[r2SCAN] Sr2ZrTaO6 (C2/m): electrons per atom (filled shells, Zr 4d) = 2.1, band centre from the Fermi level (filled shells, Zr 4d) = -6.34 eV, electrons per atom (filled shells, Ta 5d) = 2.6, band centre from the Fermi level (filled shells, Ta 5d) = -6.80 eV, electrons per atom (filled shells, O 2p) = 5.1, band centre from the Fermi level (filled shells, O 2p) = -6.45 eV
[r2SCAN] AuGaNb3 (P213, No. 198): absorption of a small sphere in water (400 to 700 nm) = 11 μm²/μm³, absorption of a small sphere in water (700 to 1350 nm) = 3.5 μm²/μm³
[PBEsol] S2SeZn3 (Pmn21, No. 31): lowest optical phonon at the zone centre (negative if imaginary) = 52.35 cm⁻¹, mean lattice thermal conductivity at 300 K = 15.69 W/(m K), mean lattice thermal conductivity at 300 K with a single isotope of each element = 16.38 W/(m K)
[QSGW] CdZn2S3 (P3m1), at 1.5 GPa: theoretical band gap = 3.35 eV
[r2SCAN+rVV10] Mo3Se8W (P-6m2, No. 187): spontaneous polarisation = 0.0 μC/cm²
[r2SCAN+U shifted to the HSE06 gap] CoF8Na5 (Cmmm, No. 65): refractive index at long wavelengths = 1.37, electronic permittivity = 1.88, refractive index at 589 nm = 1.39, birefringence at long wavelengths = 0.028, birefringence at 589 nm = 0.032, Abbe number = 39
[r2SCAN] Ba2ZnSi2O7 (C2/c): elastic constant (C11) = 167 GPa, elastic constant (C12) = 53.4 GPa, elastic constant (C13) = 59.7 GPa, elastic constant (C22) = 130 GPa, elastic constant (C23) = 50.8 GPa, elastic constant (C33) = 150 GPa
[PBEsol] AgNi5 (P4/mmm, No. 123), in the unit cell of Pd5Ag (remark: doubtful: a control may not isolate what it is meant to, or may not be quite as described; without LO-TO splitting): top optical phonon = 188 cm-1